r²SCAN run on Cs2U2W2O13 (P-1) finished: E_hull = 0.0 meV atom⁻¹, E_coh = 6.22 eV/atom, crystal density = 6.03 g cm⁻³, formation enthalpy with spin-orbit coupling = -2.793 eV/atom
r²SCAN run on theta-CuAl2 (I4/mcm), (101) surface finished: surface energy = 1.2 J/m^2
HSE06 run on Ag1 Ir1 Mo1 W1, (001)-oriented film, about 10 Å thick (on the ordered crystal's own axes) finished: density of states within about 0.2 eV of the Fermi energy = 0.734 states/eV per atom
r²SCAN run on Cu12 Ge3 Si1 (P4/mmm) finished: first-neighbor distance r(Cu–Cu) = 2.53 Å, NN Cu–Si separation = 2.53 Å, NN Cu–Ge separation = 2.58 Å
r2SCAN+rVV10 with HSE06 band edges run on Ba5 O2 P2 (Ima2), missing P atom (v(P)), in the growth that favours it most (remark: further charges may be stable) finished: formation energy (charge +2, Fermi level at VBM) = -2.29 eV, formation energy (charge +1, Fermi level at VBM) = -1.33 eV, formation energy (charge 0, Fermi level at VBM) = 0.19 eV, formation energy (charge -1, Fermi level at VBM) = 2.13 eV
HSE06 run on Fe6 Ni2 Pd1 Pt1 (P4mm) finished: atomic volume = 13 Å³ per atom
r²SCAN run on O10 Ru3 Sr2 (P-1) finished: E_hull = 80 meV atom⁻¹, E_coh = 5.04 eV/atom, crystal density = 5.33 g cm⁻³
r2SCAN+rVV10 run on As1 H1 K1 Rb1 (Cm) finished: electron density-of-states effective mass = 0.31 mₑ, CB effective density of states at room temperature = 4.2e+18 cm^-3, ΔE to next CB = 1.94 eV, mh* = 3.4 mₑ, density of states effective mass of holes = 14 mₑ, valence-band effective DOS at room temperature = 1.3e+21 cm^-3
OFR2 run on Cu6 O8 Zn1 (Fm-3m), -0.5% uniaxial strain along [111] finished: calculated VBM–CBM gap = 0.0 eV
r²SCAN run on Ag1 Ga1 Pt2 (P4/mmm) finished: plasma energy along the a direction = 3.13 eV, unscreened plasma frequency along b = 3.13 eV, c-axis plasma energy ħω_p = 3.61 eV
r2SCAN with HSE06 band edges run on K2TiO3 (potassium metatitanate) (Cmcm), K interstitial (K(i)) (remark: further charges may be stable) finished: free-to-bound emission linewidth at room temperature (hole capture in charge state 0) = 0.68 eV
r²SCAN run on O19 Os4 Sr7 (C2/m) finished: total DOS at the Fermi energy calculated with SOC = 0.32 per eV per atom
r²SCAN run on La4Ag2Au5 (P2/m) finished: intraband plasma frequency = 3.52 eV, r.m.s. Fermi speed = 4.13 ×10⁵ m/s, figure of merit ρ0λ = 17.8 ×10⁻¹⁶ Ω m², lowest Drude plasma frequency = 3.34 eV, largest intraband plasma frequency = 3.73 eV, electrical resistivity times electron mean free path (ρ·λ) for transport along the best axis = 16.3 ×10⁻¹⁶ Ω m²
r²SCAN run on Cu1 Ga2 Zr1 (P4/mmm), (001) surface, 2 Ga termination above ZrCu finished: work function = 4.7 eV
GLLB-SC run on Be2SSe (P-4m2) finished: calculated minimum direct band gap = 4.332 eV
HSE06 run on Ce1 S6 Tm3 (P2_1/m) (remark: 4f levels left out) finished: calculated VBM–CBM gap = 1.8 eV